DFT results

Cd$_5$SnS$_3$TeSe$_2$ (Cm, #8) by r2SCAN → mass density 6.342 g/cm3, average distance from each atom to its closest neighbor 2.768 angstrom, a 20.89 angstrom, b-axis lattice constant 4.036 angstrom, length of lattice vector c 6.997 angstrom, angle β between the conventional lattice vectors a and c 109.4 degrees
CdNaKS$_2$ (P2/c, #13) by r2SCAN → mass density 2.416 g/cm3, average distance from each atom to its closest neighbor 2.695 angstrom, a 7.332 angstrom, b-axis lattice constant 6.767 angstrom, length of lattice vector c 6.709 angstrom, angle β between the conventional lattice vectors a and c 99.82 degrees
Hf2Pt2SnGe (I-42d) by r2SCAN+rVV10 → mass density 12.92 g/cm3, decomposition energy (negative if stable) 17 meV per atom, cohesive energy of the solid 6.58 eV atom⁻¹
non-crystalline Mg–Zn–Au (70 at.% Mg, 27 at.% Zn and 3 at.% Au) by r2SCAN (remark: a learned potential made the glass) → ρ 3.38 g/cm3
hexagonal InNi$_2$ by r2SCAN → mass density 9.45 g/cm3, decomposition energy (negative if stable) 138 meV per atom, cohesive energy of the solid 3.91 eV atom⁻¹, density of states at the Fermi level 0.49 per eV per atom
non-crystalline Fe–Zr–B (68 at.% Fe, 12 at.% Zr and 20 at.% B) by r2SCAN (remark: a learned potential made the glass) → ρ 7.183 g/cm3, ΔE$_f$ -0.031 eV atom⁻¹
Zn$_3$RhBa (Imma, #74) by r2SCAN → mass density 6.49 g/cm3
Ti$_{0.38}$Nb$_{0.29}$Si$_{0.17}$Al$_{0.16}$O$_x$ glass by r2SCAN+rVV10 (remark: a learned potential made the glass) → ρ 3.69 g/cm3
Ga$_2$Pb (I4/mmm, #139) by r2SCAN → mass density 8.379 g/cm3, average distance from each atom to its closest neighbor 2.950 angstrom, avg. NN distance at the Pb site (12 neighbors) 3.352 angstrom
Ge–Sb–Te glass (29 at.% Ge, 40 at.% Sb and 31 at.% Te) by r2SCAN+rVV10 (remark: a learned potential made the glass) → ρ 5.844 g/cm3, Young's modulus of elasticity 32.111 GPa, mean coordination number ⟨r⟩ 3.130, mean bond length 2.761 angstrom, ΔE$_f$ 0.093 eV atom⁻¹
CuAg$_2$PO$_4$ (P2$_1$, #4) by r2SCAN+rVV10 → mass density 6.52 g/cm3, decomposition energy (negative if stable) 12 meV per atom, cohesive energy of the solid 4.51 eV atom⁻¹, density of states at the Fermi level 0.27 per eV per atom
PtZnO$_3$ (R3c, #161) by r2SCAN → mass density 9.66 g/cm3, decomposition energy (negative if stable) 62 meV per atom, cohesive energy of the solid 4.09 eV atom⁻¹
AlPO$_4$ (Pnma, #62) by r2SCAN → mass density 3.33 g/cm3, decomposition energy (negative if stable) 66 meV per atom, cohesive energy of the solid 5.85 eV atom⁻¹ [experimental value: AlPO4 (berlinite, hexagonal, P3121): density = 2.618 g/cm³ (X-ray)]
Ag$_2$SiO$_3$ (Cmc2$_1$, #36) by r2SCAN → mass density 6.02 g/cm3, decomposition energy (negative if stable) 48 meV per atom [experimental value: Ag2SiO3 (orthorhombic, P212121): density = 6070 kg/m³]
CdO (Pm-3n) by r2SCAN → mass density 5.254 g/cm3, average distance from each atom to its closest neighbor 2.208 angstrom, a 6.245 angstrom, avg. NN distance at the Cd site (4 neighbors) 2.208 angstrom [experimental value: CdO (rock salt, Fm-3m): density = 8.2386 g/cm³ (300 K, X-ray density)]
SnIr$_4$Sc$_3$ (R-3m, #166) by r2SCAN (remark: elastically unstable) → mass density 12.7 g/cm3
Au$_7$Zr (Fm-3m, #225) by r2SCAN → mass density 16.83 g/cm3, average distance from each atom to its closest neighbor 2.949 angstrom, a 8.341 angstrom, avg. NN distance at the Au site (12 neighbors) 2.949 angstrom
WCo3 (P-6m2) by PBEsol → mass density 12.52 g/cm3, average distance from each atom to its closest neighbor 2.482 angstrom, a 2.611 angstrom, length of lattice vector c 8.102 angstrom, avg. NN distance at the W site (12 neighbors) 2.612 angstrom
Fr2MgZnI6 (P-3m1) by HSE06 → mass density 5.030 g/cm3, average distance from each atom to its closest neighbor 3.141 angstrom, a 8.386 angstrom, length of lattice vector c 7.031 angstrom, mean separation ⟨d⟩ between magnesium and its 6 closest neighbors 2.915 angstrom, mean separation ⟨d⟩ between zinc and its 6 closest neighbors 2.872 angstrom
Ra2PbTiO6 (P63/mmc) by r2SCAN → mass density 8.76 g/cm3, decomposition energy (negative if stable) -12 meV per atom, cohesive energy of the solid 5.33 eV atom⁻¹
HfTaSiO$_x$ glass (Hf:Ta:Si = 85:9:6) by r2SCAN+rVV10 (remark: a learned potential made the glass) → ρ 9.065 g/cm3, Young's modulus of elasticity 145 GPa, mean cationic coordination number ⟨CN⟩ 6.23, mean bond length 2.073 angstrom, ΔE$_f$ -3.61 eV atom⁻¹
Na$_2$Zn$_2$C$_{12}$O$_{12}$·2H$_2$O (P2$_1$/c, #14) by r2SCAN → mass density 2.54 g/cm3, decomposition energy (negative if stable) 145 meV per atom, cohesive energy of the solid 5.32 eV atom⁻¹
Nb4Ni4Si3Ge (I4mm) by r2SCAN → mass density 7.726 g/cm3, average distance from each atom to its closest neighbor 2.419 angstrom, a 5.046 angstrom, length of lattice vector c 12.89 angstrom, mean separation ⟨d⟩ between silicon and its 4 closest neighbors 2.299 angstrom, mean separation ⟨d⟩ between germanium and its 4 closest neighbors 2.358 angstrom
Bi$_3$SrBa$_4$O$_{12}$ (Im-3m, #229) by r2SCAN → mass density 7.27 g/cm3, decomposition energy (negative if stable) 35 meV per atom, cohesive energy of the solid 4.66 eV atom⁻¹, density of states at the Fermi level 0.14 per eV per atom
RuAuLaO$_4$ (Pbam, #55) by r2SCAN → mass density 8.22 g/cm3, decomposition energy (negative if stable) 97 meV per atom, cohesive energy of the solid 5.43 eV atom⁻¹
ZrLi$_2$N$_2$ (P-3m1, #164) by r2SCAN → mass density 4.37 g/cm3, decomposition energy (negative if stable) -114 meV per atom, cohesive energy of the solid 5.00 eV atom⁻¹
MgFeTe2 (P-3m1) by r2SCAN → mass density 5.67 g/cm3, decomposition energy (negative if stable) 178 meV per atom, cohesive energy of the solid 3.15 eV atom⁻¹
antiperovskite AlYb$_3$C (Pm-3m, #221) by r2SCAN → mass density 7.601 g/cm3
Ti$_2$S$_3$ (Cmc2$_1$, #36) by r2SCAN+rVV10 → mass density 3.67 g/cm3, cohesive energy of the solid 5.44 eV atom⁻¹, density of states at the Fermi level 0.487 per eV per atom [experimental value: Ti2S3 (phase not stated): density = 3.58 g/cm³]
BiLaSe (P4/nmm, #129) by r2SCAN+rVV10 → mass density 8.07 g/cm3, decomposition energy (negative if stable) -73 meV per atom, cohesive energy of the solid 4.84 eV atom⁻¹, density of states at the Fermi level 0.06 per eV per atom
RuGd$_3$O$_6$ (Ia-3, #206) by r2SCAN → mass density 7.68 g/cm3, decomposition energy (negative if stable) 185 meV per atom, cohesive energy of the solid 6.45 eV atom⁻¹
MgCu$_2$SiTe$_4$ (I-42m, #121) by r2SCAN → mass density 5.16 g/cm3, decomposition energy (negative if stable) 24 meV per atom, cohesive energy of the solid 3.25 eV atom⁻¹